Calculated properties

Crystal & Symmetry & Theory & Result \\
\hline
TiTe & I41md & sX-LDA & conventional cell volume (8 atoms) 158.8 Å³ \\
monoclinic VLaOSe$_2$ & C2/m & DFT (r2SCAN) & unit cell volume (20 atoms) 388.0 Å³ \\
triclinic Mo$_2$CuGdK$_2$O$_{10}$ & P$\bar{1}$ & hybrid DFT (HSE06) & conventional cell volume (32 atoms) 499.5 Å³ \\
orthorhombic Ni$_2$Te & Cmcm & r²SCAN+rVV10 & unit cell volume (12 atoms) 207.2 Å³ \\